Calculated properties

Crystal; Symmetry; Method; Result
Au2HgSnTe4; I-42m; r2SCAN; "conventional cell volume 533.3 Å³; number of atoms in the cell 16; volume per atom 33.33 Å³"
Li6CSe; R-3m; PBEsol; "conventional cell volume (hexagonal axes, Z = 3) 277.1 Å³; volume per atom 11.55 Å³"
CuHf2Sb3; P-4m2; OFR2; "conventional cell volume 127.3 Å³; number of atoms in the cell 6; volume per atom 21.22 Å³"
Ta3SiC4; P-43m; CHGNet 0.3.0 (machine-learned potential); conventional cell volume (Z = 1) 106.5 Å³
C4H9NSe3; P212121; rVV10; conventional cell volume (68 atoms) 906.5 Å³
B2 AuCd; -; r2SCAN; conventional cell volume (2 atoms) 37.66 Å³
AlGa3N2P2; P3m1; MACE-MPA-0 (machine-learned potential); "conventional cell volume 129.8 Å³; number of formula units Z 1; volume per atom 16.23 Å³"
Si2BP; P2221; r2SCAN; "conventional cell volume 124.2 Å³; number of atoms in the cell 8"
Ga2PSb; R3m; r2SCAN+SOC; conventional cell volume (hexagonal axes, 24 atoms) 585.8 Å³
tellurium(VI) fluoride; R-3; optB86b-vdW; "conventional cell volume (hexagonal axes) 313.7 Å³; number of atoms in the cell 21"
germanium; Cmcm; GFN1-xTB (tight binding); "conventional cell volume 623.4 Å³; number of atoms in the cell 24; volume per atom 25.98 Å³"
BiO(HCO2); Cmme; r2SCAN; "conventional cell volume (Z = 4) 311.0 Å³; volume per atom 12.96 Å³"
Sr2AgF7; P-1; r2SCAN+rVV10; "conventional cell volume (Z = 4) 562.8 Å³; volume per atom 14.07 Å³"
silicon diphosphate; Pa-3; r2SCAN; conventional cell volume (Z = 4) 449.6 Å³
RhAl7; P4/mmm; LDA; conventional cell volume (8 atoms) 118.8 Å³
AlTa5C6; P-3m1; PBEsol; "conventional cell volume 129.2 Å³; number of atoms in the cell 12; volume per atom 10.77 Å³"
NaZr2AsTe2; R-3m; LDA; "conventional cell volume (hexagonal axes, Z = 3) 427.0 Å³; volume per atom 23.72 Å³"
La2BiTiO6; Fm-3m; PET-OMat-S (machine-learned potential); "conventional cell volume 598.0 Å³; number of formula units Z 4; volume per atom 14.95 Å³"
Mo3RuN4; P-3m1; PBEsol; "conventional cell volume 78.16 Å³; number of atoms in the cell 8"
Ti3MoN2; C2221; PET-OMat-S (machine-learned potential); conventional cell volume (24 atoms) 300.7 Å³
HfNb2Mo3; Amm2; PBEsol; "conventional cell volume (12 atoms) 201.4 Å³; volume per atom 16.78 Å³"
Co2PdPt4Cu; P4mm; r2SCAN; "conventional cell volume 110.6 Å³; number of atoms in the cell 8"
cubic PSN; Fm-3m; r2SCAN+rVV10+SOC; "conventional cell volume 532.9 Å³; number of formula units Z 4; volume per atom 13.32 Å³"
metallic rhodium; R-3m; GFN1-xTB (tight binding); "conventional cell volume (hexagonal axes) 128.9 Å³; number of atoms in the cell 9"